{"compound": "Sm3Si6N11", "space_group": "P4bm, No. 100", "method": "DFT (r2SCAN)", "remark": "4f levels left out", "formation energy relative to the convex hull [meV atom⁻¹]": 0.0, "ρ_calc [g/cc]": 5.29}
{"compound": "BOS", "space_group": "P1, No. 1", "method": "r2SCAN + spin-orbit coupling", "remark": "The undoped crystal's own electrons and holes change the coefficient by 10 μV/K or more up to 10¹⁸ per cm³ at 900 K, and the second set's often at heavier doping and lower temperature too. Those values hang on the gap, and on giving electrons and holes the same relaxation time. r2SCAN usually makes a gap too narrow. HSE06 gives these bands a gap of 2.17 eV", "S_undoped(900 K) with DOS scattering [μV/K]": 83}
{"compound": "Ruddlesden-Popper dibarium stannate", "system": "-1% [110] uniaxial strain", "method": "DFT (PBEsol)", "lowest Γ-point phonon frequency excluding acoustic modes (imaginary reported as negative) [1/cm]": 85.04, "mean clamped-ion dielectric constant": 4.397, "polarization-averaged long-wavelength refractive index": 2.097}
{"compound": "MoCrIr6", "space_group": "P4/mmm, No. 123", "method": "DFT (r2SCAN)", "spectral position of the reflectivity minimum [nm]": 740, "reflectance at the dip [%]": 64}
{"compound": "LaIr5P2", "space_group": "Immm, No. 71", "method": "DFT (r2SCAN)", "cell volume per atom [Å^3/atom]": 15.9}
{"compound": "K3Cr(CO3)(PO4)", "space_group": "P2_1/m, No. 11", "method": "r2SCAN+U shifted to the HSE06 gap", "photon energy at which the direct absorption coefficient reaches 1 μm⁻¹ [eV]": 5.53, "theoretical absorption edge offset above E_g [eV]": 1.52, "photon energy at which the direct absorption coefficient reaches 10 μm⁻¹ [eV]": 7.02, "α at 589 nm (direct transitions only) [per μm]": 0.00, "photovoltaic efficiency limit of a 0.5 μm film from direct optical transitions [%]": 0.0}
{"compound": "C20H20CoN6O10", "space_group": "P-1", "method": "r2SCAN+rVV10 shifted to the HSE06 gap", "n_∞": 1.76, "clamped-ion dielectric permittivity ε(∞)": 3.10, "real refractive index (589 nm)": 1.84, "long-wavelength birefringence": 0.341, "optical anisotropy Δn (589 nm)": 0.473, "photon energy at which the direct absorption coefficient reaches 1 μm⁻¹ [eV]": 2.49}
{"compound": "Ba6PtAu2S", "space_group": "R3, No. 146", "method": "DFT (r2SCAN)", "cell volume per atom [Å^3/atom]": 41.8}
{"compound": "LiYS2", "space_group": "I4_1/amd, No. 141", "method": "hybrid DFT (HSE06)", "lowest Γ-point phonon frequency excluding acoustic modes (imaginary reported as negative) [1/cm]": 96.80}
{"compound": "CaV2Al4", "space_group": "I4/mmm, No. 139", "method": "DFT (r2SCAN)", "magnetic moment per atom [Bohr magnetons per atom]": 0.00}
{"compound": "ZnAlSbTe", "space_group": "P3m1", "method": "hybrid DFT (HSE06)", "theoretical electronic band gap [eV]": 1.88}
{"compound": "MgZrRhTl", "space_group": "F-43m, No. 216", "method": "DFT (r2SCAN)", "ρ_calc [g/cc]": 9.61, "decomposition energy ΔE_d (compound minus competing phases) [meV atom⁻¹]": 158, "cohesive energy [eV atom⁻¹]": 4.06}
{"compound": "samarium ditelluride", "space_group": "P4/nmm, No. 129", "method": "r2SCAN+rVV10", "DOS at E_F with SOC [per eV per atom]": 0.19}
{"compound": "AuAsO3", "space_group": "C2/m, No. 12", "method": "HSE06 + spin-orbit coupling", "undoped conductivity-to-relaxation-time ratio in the third most conductive principal direction at 300 K [×10¹⁸ per Ω m s]": 0.0031, "undoped conductivity-to-relaxation-time ratio in the third most conductive principal direction at 600 K [×10¹⁸ per Ω m s]": 0.15, "undoped conductivity-to-relaxation-time ratio in the third most conductive principal direction at 900 K [×10¹⁸ per Ω m s]": 0.68}
{"compound": "In2Al4AsPSb4", "space_group": "Cm, No. 8", "method": "DFT (r2SCAN)", "ΔE_f [eV atom⁻¹]": -0.28}
{"compound": "wurtzite AlN", "space_group": "P63mc", "system": "Sc on Al's site next to Ti on Al's site", "method": "PBE0", "charge-state transition level (+1/0) referenced to the VBM [eV]": 3.91, "charge-state transition level (0/-1) referenced to the VBM [eV]": 5.17}
{"compound": "Ba3Sc2O6", "space_group": "I4/mmm, No. 139", "method": "DFT (r2SCAN)", "B/G": 2.10, "speed of sound (longitudinal) [km s⁻¹]": 5.56, "transverse speed of sound [km s⁻¹]": 3.00, "mean sound velocity v_m [km s⁻¹]": 3.35, "T_D [K]": 390, "κ_min [W/mK]": 0.98}
{"compound": "tetragonal CsAuCl3 perovskite", "method": "r2SCAN + spin-orbit coupling", "remark": "The undoped crystal's own electrons and holes change the coefficient by 10 μV/K or more up to 10¹⁸ per cm³ at 600 K and up to 10¹⁹ at 900 K, and the second set's often at heavier doping and lower temperature too. Those values, of which some even have their sign reversed, hang on the gap, and on giving electrons and holes the same relaxation time. r2SCAN usually makes a gap too narrow. HSE06 gives these bands a gap of 0.94 eV", "intrinsic carrier concentration at 300 K [cm^-3]": 1.3e+15, "intrinsic carrier concentration at 600 K [cm^-3]": 6e+17, "intrinsic carrier concentration at 900 K [cm^-3]": 6.2e+18}
{"compound": "Cu2PuCl8", "space_group": "P-1", "method": "hybrid DFT (HSE06)", "theoretical minimum direct energy gap [eV]": 2.28}
{"compound": "ZnCm2(SO4)2(TeO3)2", "space_group": "P-1, No. 2", "method": "DFT (r2SCAN)", "conduction-band effective mass [m_e]": 8.20}
{"compound": "MgNiGe", "space_group": "Pnma, No. 62", "system": "(301) facet, NM calculation", "method": "DFT (r2SCAN)", "E_vac − E_F [eV]": 4.08}
{"compound": "C16H18Cl2N2O10Pd", "space_group": "P-1, No. 2", "method": "r2SCAN+rVV10", "effective mass of holes in the a direction [m_e]": 1.5}
{"compound": "CaPtGa6", "space_group": "P4/mmm, No. 123", "method": "DFT (r2SCAN)", "cell volume per atom [Å^3/atom]": 18.8}
{"compound": "ZrTiC", "space_group": "C2/m", "method": "DFT (r2SCAN)", "bulk modulus B [GPa]": 128}